Simulation summary

- Ba<sub>2</sub>ScNbO<sub>6</sub> (Amm2, #38), -4.5% equibiaxial strain in (010): PBEsol longest center-to-vertex distance in the Ba coordination polyhedron 3.006 Å, out-of-plane strain ε<sub>⊥</sub> for the (010) orientation 3.009 %